| formula | space group | theory | result |
|---|---|---|---|
| L21 MnRh₂Ge | - | PBE | volume of the unit cell 224.2 Å³; number of atoms in the cell 16 |
| Al3 Ni2 Pt1 | P3m1 | HSE06 | volume of the unit cell 80.77 Å³; number of formula units Z 1 |
| Cu1 Ni2 Sn1 | Pmm2 | PBEsol | volume of the unit cell (8 atoms) 102.5 Å³ |
| As1 La1 Ru2 Si1 | I4mm | BLYP | volume of the unit cell (10 atoms) 196.7 Å³ |